Formula; Space group; Theory; Result; measured
Pb₄GeTeS₄; No. 160; HSE06; "computed minimum direct energy gap 0.88 eV; computed electronic band gap E_g with SOC included 0.49 eV; computed minimum direct band gap with spin-orbit coupling 0.49 eV"; -
SrBi2O4; I41; HSE06; "computed minimum direct energy gap 3.53 eV; computed electronic band gap E_g with SOC included 3.32 eV; computed minimum direct band gap with spin-orbit coupling 3.35 eV"; -
RbSrCo₂Br₈; No. 2; HSE06; computed minimum direct energy gap 0.99 eV; -
Sr2(NO3)(OH)3; P-62m; HSE06; "computed minimum direct energy gap 5.24 eV; computed electronic band gap E_g with SOC included 4.74 eV"; -
YCoFeO₅; No. 14; r²SCAN+U; computed minimum direct energy gap 1.02 eV; -
AgCNO; No. 63; HSE06; computed minimum direct energy gap 3.71 eV; -
TiVF₆; No. 148; HSE06; computed minimum direct energy gap 1.37 eV; -
Rb2CoNp3O12; R-3m; HSE06; computed minimum direct energy gap 2.74 eV; -
C₁₆H₁₄N₄O₂S; No. 2; HSE06; "computed minimum direct energy gap 3.59 eV; computed electronic band gap E_g with SOC included 3.57 eV"; -
GdCl3; Cmcm; HSE06; computed minimum direct energy gap 4.73 eV; -
KHg(OCN)₃; No. 62; HSE06; "computed minimum direct energy gap 4.88 eV; computed electronic band gap E_g with SOC included 4.75 eV; computed minimum direct band gap with spin-orbit coupling 4.86 eV"; -
K2Ga2Sb2O7; P-3m1; HSE06; computed minimum direct energy gap 4.69 eV; -
Li2Cu4S3; C2/m; HSE06; "computed minimum direct energy gap 0.95 eV; computed electronic band gap E_g with SOC included 0.95 eV"; -
Rb₂NaLiTe₂; No. 72; r²SCAN+rVV10; "computed minimum direct energy gap 2.73 eV; computed electronic band gap E_g with SOC included 2.45 eV"; -
RbInP₂S₇; No. 5; HSE06; "computed minimum direct energy gap 3.20 eV; computed electronic band gap E_g with SOC included 3.18 eV"; -
Ru₂ZrSn; No. 225; HSE06; "computed minimum direct energy gap 0.54 eV; computed electronic band gap E_g with SOC included 0.47 eV; computed minimum direct band gap with spin-orbit coupling 0.51 eV"; -
AgCd₂AlTe₄; No. 121; r²SCAN+rVV10; "computed minimum direct energy gap 1.41 eV; computed electronic band gap E_g with SOC included 1.21 eV"; -
mullite-type Bi₂Al₄O₉; -; HSE06; "computed minimum direct energy gap 4.10 eV; computed electronic band gap E_g with SOC included 3.92 eV"; -
orthorhombic Cu₂ZnSiS₄; -; HSEsol; computed minimum direct energy gap 2.68 eV; smallest direct gap 3.39 eV (wurtz-stannite, single crystal, E perpendicular to c, extrapolated to 0 K, piezoreflectance)
HgSn₂I₄; No. 166; r²SCAN+rVV10; "computed minimum direct energy gap 1.77 eV; computed electronic band gap E_g with SOC included 1.61 eV"; -
K2Cu2PuSe4; C2/m; HSE06; computed minimum direct energy gap 0.61 eV; -
ordered Mg₂Sn₀.₅Si₀.₅; No. 123; HSE06; "computed minimum direct energy gap 0.40 eV; computed electronic band gap E_g with SOC included 0.16 eV; computed minimum direct band gap with spin-orbit coupling 0.29 eV"; -
CsNaLiP; No. 160; HSE06; "computed minimum direct energy gap 0.77 eV; computed electronic band gap E_g with SOC included 0.71 eV"; -
RbAuPo; No. 63; HSE06; "computed minimum direct energy gap 2.40 eV; computed electronic band gap E_g with SOC included 2.12 eV"; -
LiSrLa₃FeO₈; No. 38; HSE06; computed minimum direct energy gap 3.23 eV; -
Cs₂AuBr₅; No. 107; HSE06; "computed minimum direct energy gap 1.76 eV; computed electronic band gap E_g with SOC included 1.44 eV; computed minimum direct band gap with spin-orbit coupling 1.66 eV"; -
C2H6CsF2Ga; C2/c; HSE06; "computed minimum direct energy gap 6.09 eV; computed electronic band gap E_g with SOC included 6.09 eV"; -
RbBiZn2Br8; R-3; HSE06; "computed minimum direct energy gap 3.74 eV; computed electronic band gap E_g with SOC included 2.66 eV; computed minimum direct band gap with spin-orbit coupling 2.67 eV"; -
Lu₃U₂O₁₀; No. 12; HSE06; computed minimum direct energy gap 1.76 eV; -
Pu2NI3; C2/m; r²SCAN+rVV10; "computed minimum direct energy gap 0.40 eV; computed electronic band gap E_g with SOC included 0.20 eV"; -
NbS₂; No. 187; HSE06; computed minimum direct energy gap 0.74 eV; -
Cu₂ReCl₆; No. 150; HSE06; "computed minimum direct energy gap 2.42 eV; computed electronic band gap E_g with SOC included 2.20 eV"; -